[r2SCAN+rVV10] K2HfS2F2 (C2/m, monoclinic): net magnetic moment = 0.00 μB/formula unit
[DFT (PBEsol)] Mn2FeCo5 (C2/m) (remark: another spin order may be lower): total magnetic moment = 16.10 μB per formula unit
[DFT (PBE)] GdLi (Pm-3m, cubic) (remark: another spin order may be lower): total magnetic moment per formula unit = 7.78 μB
[r2SCAN+rVV10] Na15Sn4ReO18F2 (P2, monoclinic): magnetic moment = 0.00 μB/formula unit
[r2SCAN+rVV10] LaAs2 (P1, triclinic): total magnetic moment = 0.00 μB/formula unit
[DFT (r2SCAN)] Ca3Hf5C5O3 (P4/nmm, tetragonal): net magnetic moment = 0.00 μB per formula unit
[DFT (r2SCAN)] Ca2BeN2 (Ibam, orthorhombic): total magnetic moment per formula unit = 0.00 μ_B
[DFT (r2SCAN)] Zn12Sn5Si7N24 (P1, triclinic): total spin moment = 0.00 μB/formula unit
[r2SCAN+rVV10] Au3TaTe4 (P-43m): magnetic moment = 0.00 μB per formula unit
[DFT (PBEsol)] Ba4HfSnRu2O12 (R-3m) (remark: another spin order may be lower): magnetic moment = 4.0 μB/formula unit
[PBE+U] Sr9Mg2Gd2Si10 (C2/m, monoclinic) (remark: another spin order may be lower): total magnetic moment = 16.1 μB/formula unit
[PBE+U] Na2EuCP2 (P21/c): net moment = 0.00 μB/formula unit